First-principles data

crystal	space group	case	functional	result	experiment
CuRhRuNb	Pmmm, orthorhombic	-	DFT-HSE06	formation energy -0.31 eV/atom	-
Ir2Ti3Si3	Cmcm, orthorhombic	-	DFT-r2SCAN	calculated band gap with spin-orbit coupling 0.00 eV	-
Sn2Pt	Pnnm, orthorhombic	-	DFT-r2SCAN	nearest neighbours (Pt–Sn) 2.68 Å	-
MgCaSrAsP	Cmc21, orthorhombic	-	r2SCAN+rVV10 shifted to the HSE06 gap	calculated onset above band gap 0.39 eV; onset of direct absorption at 10 per μm 2.84 eV; direct absorption at 589 nm 0.68 per μm; efficiency of an ideal solar cell 0.5 μm thick by direct absorption 16.2 %	-
C2H9GeNO	Pnma, orthorhombic	-	r2SCAN+rVV10	energy above hull 333 meV/atom; cohesive energy 3.55 eV/atom; density 1.73 g/cm³	-
CoSb2O6	P-31m, trigonal	at 300 K	r2SCAN+U	frequency below which heat is carried in 100 nm grains (50%) 102 cm-1; frequency below which heat is carried in 100 nm grains (90%) 315 cm-1	-
orthorhombic W3In2O12	-	-	DFT-PBEsol	calculated smallest direct gap 4.484 eV	-
CrGdI6	C2, monoclinic	-	r2SCAN+U+rVV10	mean Bader basin volume (Gd) 18.1 Å³; mean Bader basin volume (Cr) 11.9 Å³; mean Bader basin volume (I) 46.8 Å³	-
Cs2LiYB6H24	Fm-3, cubic	electrons as charge carriers	r2SCAN + SOC	highest power factor over relaxation time (300 K) 25 ×10¹⁰ W/(m K² s); highest power factor over relaxation time (600 K) 40 ×10¹⁰ W/(m K² s); highest power factor over relaxation time (900 K) 45 ×10¹⁰ W/(m K² s)	-
Ir3Si7(111) surface	Im-3m, cubic	top layer a half layer of Si, then Ir3Si3, from the bulk band edges	DFT-r2SCAN	surface electron affinity 4.25 eV	-
Pt2NiIn	P4/mmm	-	r2SCAN + SOC	magnetic anisotropy constant -5.06 MJ/m³; magnetic anisotropy energy -1.9 meV per magnetic atom; spin magnetisation 0.15 T	-
layered perovskite Nb2Sr2O7	Cmc21, orthorhombic	-	N12	calculated smallest direct gap 2.873 eV	band gap 3.9 eV (layered perovskite)